Computed values

tetragonal InGaN2 [#115] by PBEsol → unit cell volume 53.11 Å³, number of formula units Z 1
orthorhombic Nb [#66] by PET-MAD-S 1.6 (machine-learned potential) → unit cell volume 222.0 Å³, number of atoms in the cell 12, volume per atom 18.50 Å³
tetragonal AgPO3 [#91] by PBE → unit cell volume 514.8 Å³, number of atoms in the cell 20
rhombohedral FrYS2 [#166] by r²SCAN → unit cell volume (hexagonal axes) 359.6 Å³, number of atoms in the cell 12